Simulation summary

La2Ni2Pd (P4/mbm) was studied in r2SCAN meta-GGA, where its E above hull equals 90 meV atom⁻¹, its atomisation energy per atom equals 4.67 eV/atom, its DOS at the Fermi level equals 0.63 per eV per atom, its band value of the electronic specific heat coefficient equals 7.50 mJ/(mol K²) and its mass density equals 8.11 g/cm3.

Within r2SCAN meta-GGA, NdRu3B2 (P6/mmm) is found to have an E above hull of 40 meV atom⁻¹, a DOS at the Fermi level of 0.60 per eV per atom, a band value of the electronic specific heat coefficient of 8.52 mJ/(mol K²) and a mass density of 9.68 g/cm3.

Cs6K7 intermetallic (P6_3/mmc, no. 194) was studied in r2SCAN meta-GGA, where its E above hull equals 2 meV atom⁻¹, its atomisation energy per atom equals 0.78 eV/atom, its DOS at the Fermi level equals 0.91 per eV per atom, its band value of the electronic specific heat coefficient equals 27.8 mJ/(mol K²) and its mass density equals 1.40 g/cm3.

Within r2SCAN meta-GGA, Y5Fe2Ag2 intermetallic (Cmce, no. 64) is found to have an E above hull of 109 meV atom⁻¹, an atomisation energy per atom of 4.01 eV/atom, a DOS at the Fermi level of 0.97 per eV per atom, a band value of the electronic specific heat coefficient of 20.52 mJ/(mol K²) and a mass density of 5.85 g/cm3.

Within r2SCAN meta-GGA, Hf3FeAl12 (P4/mmm) is found to have an E above hull of 63 meV atom⁻¹, an atomisation energy per atom of 4.50 eV/atom, a DOS at the Fermi level of 0.32 per eV per atom, a band value of the electronic specific heat coefficient of 12.0 mJ/(mol K²), a mass density of 5.91 g/cm3 and a formation energy per atom including spin-orbit coupling of -0.323 eV/atom.

Within r2SCAN meta-GGA, CaP3 (calcium phosphide) (P-1, no. 2) is found to have an E above hull of 0.0 meV atom⁻¹, an atomisation energy per atom of 3.81 eV/atom, a DOS at the Fermi level of 0.004 per eV per atom, a band value of the electronic specific heat coefficient of 0.04 mJ/(mol K²) and a mass density of 2.72 g/cm3.

FePt2 intermetallic (Cmcm, no. 63) was studied in r2SCAN meta-GGA, where its E above hull equals 36 meV atom⁻¹, its atomisation energy per atom equals 5.62 eV/atom, its DOS at the Fermi level equals 0.53 per eV per atom, its band value of the electronic specific heat coefficient equals 3.72 mJ/(mol K²), its mass density equals 17.01 g/cm3 and its formation energy per atom including spin-orbit coupling equals -0.258 eV/atom.

Within r2SCAN meta-GGA, Ho2OsB6 (Pbam) (remark: 4f levels left out) is found to have an E above hull of 0.0 meV atom⁻¹, a DOS at the Fermi level of 0.07 per eV per atom, a band value of the electronic specific heat coefficient of 1.44 mJ/(mol K²), a mass density of 10.22 g/cm3 and a formation energy per atom including spin-orbit coupling of -0.752 eV/atom.

V5Ga5Al2 (C2/m) was studied in r2SCAN meta-GGA, where its E above hull equals 103 meV atom⁻¹, its atomisation energy per atom equals 3.93 eV/atom, its DOS at the Fermi level equals 0.38 per eV per atom, its band value of the electronic specific heat coefficient equals 10.8 mJ/(mol K²) and its mass density equals 6.22 g/cm3.

NbCrP (niobium chromium phosphide) (P-62m, no. 189) was studied in r2SCAN meta-GGA, where its E above hull equals 25 meV atom⁻¹, its atomisation energy per atom equals 5.17 eV/atom, its DOS at the Fermi level equals 0.52 per eV per atom, its band value of the electronic specific heat coefficient equals 3.69 mJ/(mol K²) and its mass density equals 7.12 g/cm3.

Within r²SCAN+U+rVV10, Rb2CrBr6 (rubidium chromium bromide) (Fm-3m, no. 225) is found to have an E above hull of 57 meV atom⁻¹, a DOS at the Fermi level of 0.85 per eV per atom, a band value of the electronic specific heat coefficient of 17.91 mJ/(mol K²) and a mass density of 4.28 g/cm3.

Within r2SCAN meta-GGA, CsPuO2 (cesium plutonium oxide) (R-3m, no. 166) is found to have an E above hull of 47 meV atom⁻¹, an atomisation energy per atom of 5.04 eV/atom, a DOS at the Fermi level of 0.11 per eV per atom, a band value of the electronic specific heat coefficient of 1.04 mJ/(mol K²), a mass density of 8.54 g/cm3 and a formation energy per atom including spin-orbit coupling of -2.626 eV/atom.

HfVTe4 (hafnium vanadium telluride) (C2/m, no. 12) was studied in r²SCAN+rVV10, where its E above hull equals 71 meV atom⁻¹, its atomisation energy per atom equals 4.30 eV/atom, its DOS at the Fermi level equals 0.40 per eV per atom, its band value of the electronic specific heat coefficient equals 5.64 mJ/(mol K²), its mass density equals 7.21 g/cm3 and its formation energy per atom including spin-orbit coupling equals -0.696 eV/atom.

Within r2SCAN meta-GGA, Pd2InSb (palladium indium antimonide) (P2_1/c, no. 14) is found to have an E above hull of 6 meV atom⁻¹, an atomisation energy per atom of 3.79 eV/atom, a DOS at the Fermi level of 0.25 per eV per atom, a band value of the electronic specific heat coefficient of 2.36 mJ/(mol K²), a mass density of 9.53 g/cm3 and a formation energy per atom including spin-orbit coupling of -0.500 eV/atom.

Within r2SCAN meta-GGA, La5Ni2In intermetallic (I4/mcm, no. 140) is found to have an E above hull of 38 meV atom⁻¹, an atomisation energy per atom of 4.24 eV/atom, a DOS at the Fermi level of 0.86 per eV per atom, a band value of the electronic specific heat coefficient of 16.16 mJ/(mol K²) and a mass density of 6.76 g/cm3.

Within r2SCAN meta-GGA, Sc2Fe3Si (scandium iron silicide) (P6_3/mmc, no. 194) is found to have an E above hull of 0.0 meV atom⁻¹, an atomisation energy per atom of 4.89 eV/atom, a DOS at the Fermi level of 0.20 per eV per atom, a band value of the electronic specific heat coefficient of 2.88 mJ/(mol K²) and a mass density of 5.45 g/cm3.

Within r2SCAN meta-GGA, Eu3IrO7 (europium iridium oxide) (Cmcm, no. 63) is found to have an E above hull of 0.0 meV atom⁻¹, an atomisation energy per atom of 5.53 eV/atom, a DOS at the Fermi level of 0.59 per eV per atom, a band value of the electronic specific heat coefficient of 15.2 mJ/(mol K²), a mass density of 8.61 g/cm3 and a formation energy per atom including spin-orbit coupling of -2.507 eV/atom.

In experiments on TaS3 (phase not stated), the density is 5.959 g/cm³ (x-ray). TaS3 (tantalum sulfide) (P2_1/m, no. 11) was studied in r²SCAN+rVV10, where its E above hull equals 46 meV atom⁻¹, its atomisation energy per atom equals 5.31 eV/atom, its DOS at the Fermi level equals 0.23 per eV per atom, its band value of the electronic specific heat coefficient equals 2.12 mJ/(mol K²), its mass density equals 6.37 g/cm3 and its formation energy per atom including spin-orbit coupling equals -0.914 eV/atom.

Fe2Pt5 (C2/c) was studied in r2SCAN meta-GGA, where its E above hull equals 64 meV atom⁻¹, its atomisation energy per atom equals 5.63 eV/atom, its DOS at the Fermi level equals 0.68 per eV per atom, its band value of the electronic specific heat coefficient equals 11.27 mJ/(mol K²), its mass density equals 17.59 g/cm3 and its formation energy per atom including spin-orbit coupling equals -0.221 eV/atom.

Within r2SCAN meta-GGA, Am2Ru2O7 (Fd-3m) is found to have an E above hull of 2 meV atom⁻¹, an atomisation energy per atom of 5.54 eV/atom, a DOS at the Fermi level of 0.19 per eV per atom, a band value of the electronic specific heat coefficient of 4.8 mJ/(mol K²), a mass density of 9.74 g/cm3 and a formation energy per atom including spin-orbit coupling of -2.206 eV/atom.

Mn2NiN (manganese nickel nitride) (P6_3/mmc, no. 194) was studied in r2SCAN meta-GGA, where its E above hull equals 127 meV atom⁻¹, its atomisation energy per atom equals 4.30 eV/atom, its DOS at the Fermi level equals 0.49 per eV per atom, its band value of the electronic specific heat coefficient equals 4.64 mJ/(mol K²) and its mass density equals 7.01 g/cm3.

Within r2SCAN meta-GGA, LaRhAsF (P4/nmm) is found to have an E above hull of 52 meV atom⁻¹, an atomisation energy per atom of 5.52 eV/atom, a DOS at the Fermi level of 0.29 per eV per atom, a band value of the electronic specific heat coefficient of 2.68 mJ/(mol K²) and a mass density of 7.84 g/cm3.

Sr3Mg7Pd4 intermetallic (C2/m, no. 12) was studied in r2SCAN meta-GGA, where its E above hull equals 33 meV atom⁻¹, its atomisation energy per atom equals 2.86 eV/atom, its DOS at the Fermi level equals 0.45 per eV per atom, its band value of the electronic specific heat coefficient equals 14.8 mJ/(mol K²) and its mass density equals 4.34 g/cm3.

Within r2SCAN meta-GGA, Mn2P3 (C2/m) is found to have an E above hull of 66 meV atom⁻¹, an atomisation energy per atom of 3.74 eV/atom, a DOS at the Fermi level of 0.24 per eV per atom, a band value of the electronic specific heat coefficient of 2.80 mJ/(mol K²) and a mass density of 4.97 g/cm3.

Within r2SCAN meta-GGA, Cu4 S1 Se2 Te1 (I-4, no. 82) is found to have an E above hull of 17 meV atom⁻¹, an atomisation energy per atom of 3.42 eV/atom, a DOS at the Fermi level of 0.70 per eV per atom, a band value of the electronic specific heat coefficient of 13.20 mJ/(mol K²), a mass density of 5.81 g/cm3 and a formation energy per atom including spin-orbit coupling of -0.186 eV/atom.

Measurements on YPb2 (phase not stated) find a formation enthalpy of -111.7 kJ/mol (direct isoperibol calorimetry). Within r2SCAN meta-GGA, YPb2 intermetallic (Cmcm, no. 63) is found to have an E above hull of 0.0 meV atom⁻¹, an atomisation energy per atom of 3.76 eV/atom, a DOS at the Fermi level of 0.45 per eV per atom, a band value of the electronic specific heat coefficient of 3.21 mJ/(mol K²), a mass density of 9.77 g/cm3 and a formation energy per atom including spin-orbit coupling of -0.537 eV/atom.

B2 C1 Fe2 Sc2 (C2/m, no. 12) was studied in r2SCAN meta-GGA, where its E above hull equals 134 meV atom⁻¹, its atomisation energy per atom equals 5.77 eV/atom, its DOS at the Fermi level equals 0.40 per eV per atom, its band value of the electronic specific heat coefficient equals 6.51 mJ/(mol K²) and its mass density equals 4.88 g/cm3.

Within r2SCAN meta-GGA, TiFe5 intermetallic (Cmmm, no. 65) is found to have an E above hull of 31 meV atom⁻¹, an atomisation energy per atom of 4.75 eV/atom, a DOS at the Fermi level of 0.65 per eV per atom, a band value of the electronic specific heat coefficient of 9.24 mJ/(mol K²) and a mass density of 7.44 g/cm3.

Y2Ni2Ir2P3 (yttrium nickel iridium phosphide) (I-4m2, no. 119) was studied in r2SCAN meta-GGA, where its E above hull equals 0.0 meV atom⁻¹, its atomisation energy per atom equals 5.80 eV/atom, its DOS at the Fermi level equals 0.41 per eV per atom, its band value of the electronic specific heat coefficient equals 8.73 mJ/(mol K²), its mass density equals 9.04 g/cm3 and its formation energy per atom including spin-orbit coupling equals -1.121 eV/atom.

La2RhAu intermetallic (R-3m, no. 166) was studied in r2SCAN meta-GGA, where its E above hull equals 40 meV atom⁻¹, its atomisation energy per atom equals 5.00 eV/atom, its DOS at the Fermi level equals 0.49 per eV per atom, its band value of the electronic specific heat coefficient equals 4.64 mJ/(mol K²), its mass density equals 8.67 g/cm3 and its formation energy per atom including spin-orbit coupling equals -0.811 eV/atom.

Sc4ZnGa intermetallic (C2/m, no. 12) was studied in r2SCAN meta-GGA, where its E above hull equals 58 meV atom⁻¹, its atomisation energy per atom equals 3.76 eV/atom, its DOS at the Fermi level equals 0.51 per eV per atom, its band value of the electronic specific heat coefficient equals 7.20 mJ/(mol K²) and its mass density equals 4.19 g/cm3.

MnCoPd6 (P4/mmm) was studied in r2SCAN meta-GGA, where its E above hull equals 22 meV atom⁻¹, its atomisation energy per atom equals 4.25 eV/atom, its DOS at the Fermi level equals 0.82 per eV per atom, its band value of the electronic specific heat coefficient equals 15.44 mJ/(mol K²) and its mass density equals 10.76 g/cm3.